AlCr$_2$VO$_6$ in R3
functional: r2SCAN+U
largest local moment: 2.42 μB
μ_0M_s: 0.00 T
E(lowest non-FM order) − E(FM): -27 meV per magnetic atom

PbFe$_4$SbO$_8$ in P1
functional: r2SCAN
largest local moment: 3.74 μB
μ_0M_s: 0.00 T